compound  space group  method  result
ZrCuIn  P63mc  HSE06  volume of the conventional unit cell 114.4 Å³; number of formula units Z 2
VPt  P4/mmm  PBEsol+D3(BJ)-ATM  volume of the conventional unit cell 26.95 Å³; number of atoms in the cell 2
Ru₃CoPtNi  P4mm, tetragonal  AM05  volume of the conventional unit cell 75.31 Å³; number of atoms in the cell 6; volume per atom 12.55 Å³
GdMoO₄  I4₁/amd, tetragonal  PBEsol  volume of the conventional unit cell (Z = 4) 349.7 Å³
Rb₂SiOSe₂  C2/m, monoclinic  HSEsol  volume of the conventional unit cell 722.2 Å³; number of atoms in the cell 24
Mg8Sc15InO32  R-3m  r2SCAN0  volume of the conventional unit cell (hexagonal axes, Z = 3) 1989 Å³
Na₃CaCoFe₃O₈  P1, triclinic  r2SCAN  volume of the conventional unit cell (16 atoms) 217.4 Å³
langasite-type Ca₃Ga₃Si₂TaO₁₄  -  SevenNet-0 (machine-learned potential)  volume of the conventional unit cell (23 atoms) 294.4 Å³; volume per atom 12.80 Å³
NaRb₂TlCl₆  R3̄, rhombohedral  HSE06  volume of the conventional unit cell (hexagonal axes, 30 atoms) 898.8 Å³
Na₇BiMg₂HgTeO₁₂  C2, monoclinic  r2SCAN  volume of the conventional unit cell 577.9 Å³; number of formula units Z 2
α-silver metavanadate  C2/c, monoclinic  r2SCAN  volume of the conventional unit cell 577.6 Å³; number of formula units Z 8
Bi2S3  P-3m1  optB88-vdW  volume of the conventional unit cell (Z = 1) 135.6 Å³
ordered Cs₀.₅Rb₀.₅O  P6₃/mmc, hexagonal  r2SCAN  volume of the conventional unit cell (8 atoms) 188.1 Å³
TiNi2Ga  P4/mmm  LDA  volume of the conventional unit cell 48.82 Å³; number of atoms in the cell 4
CaVP₂Se₆  R3, rhombohedral  r2SCAN+rVV10  volume of the conventional unit cell (hexagonal axes, Z = 3) 738.9 Å³
SrNiAlGe2  I4mm  HSE06  volume of the conventional unit cell 190.7 Å³; number of atoms in the cell 10; volume per atom 19.07 Å³
Ni₂₀Sn₃C₆  Fm3̄m, cubic  PBE  volume of the conventional unit cell (Z = 4) 1184 Å³
NiTcO₃  R3̄, rhombohedral  r2SCAN+U  volume of the conventional unit cell (hexagonal axes) 313.2 Å³; number of atoms in the cell 30; volume per atom 10.44 Å³
Ca3Fe2CuO8  Pmmm  r2SCAN  volume of the conventional unit cell 158.1 Å³; number of formula units Z 1
ThPt₅Sn  R3̄m, rhombohedral  r2SCAN  volume of the conventional unit cell (hexagonal axes, Z = 6) 780.4 Å³
platinum (Pt)  -  r2SCAN  volume of the conventional unit cell (4 atoms) 61.33 Å³; volume per atom 15.33 Å³
AgCu2AsSe4  P-42m  PBEsol  volume of the conventional unit cell 158.9 Å³; number of formula units Z 1
VCoGe  F4̄3m, cubic  PET-OMat-S (machine-learned potential)  volume of the conventional unit cell 167.7 Å³; number of formula units Z 4
KNaPH  P3m1, trigonal  HSE06  volume of the conventional unit cell (4 atoms) 92.91 Å³
Ca₂Co₃O₈  P1̄, triclinic  r2SCAN+U+rVV10  volume of the conventional unit cell 142.7 Å³; number of atoms in the cell 13; volume per atom 10.98 Å³
LuTaN₂O  Fmm2, orthorhombic  PBEsol  volume of the conventional unit cell (Z = 8) 480.2 Å³
SrCd₃F₈  Pm3̄m, cubic  PBE  volume of the conventional unit cell 173.9 Å³; number of formula units Z 1; volume per atom 14.49 Å³
Be2Zn2STe3  Cm  PBEsol  volume of the conventional unit cell 361.8 Å³; number of formula units Z 2; volume per atom 22.61 Å³
Er2TeS2  Immm  r2SCAN+rVV10  volume of the conventional unit cell 287.8 Å³; number of formula units Z 2; volume per atom 28.78 Å³
CuPSe  Pnma, orthorhombic  PET-OMAD-S (machine-learned potential)  volume of the conventional unit cell 226.7 Å³; number of formula units Z 4; volume per atom 18.89 Å³
BaCuSn  C2/m  r2SCAN+SOC  volume of the conventional unit cell 358.4 Å³; number of atoms in the cell 12
BaCu₂O₂  I4₁/amd, tetragonal  r2SCAN+U  volume of the conventional unit cell (Z = 4) 328.6 Å³